Simulation summary

Within LDA, cubic Ba2RhVO6 [Fm-3m] is found to have a Poisson's ratio (Hill average) of 0.286, a longitudinal speed of sound in a polycrystal of 6.805 km/s, a transverse speed of sound in a polycrystal of 3.724 km/s and an elastic Debye temperature of 541.4 K.

cubic barium aluminum niobate (Ba2AlNbO6) [Fm-3m] was studied in PBEsol, where its Poisson's ratio (Hill average) equals 0.249, its longitudinal speed of sound in a polycrystal equals 6.927 km/s, its transverse speed of sound in a polycrystal equals 4.003 km/s and its elastic Debye temperature equals 570.3 K.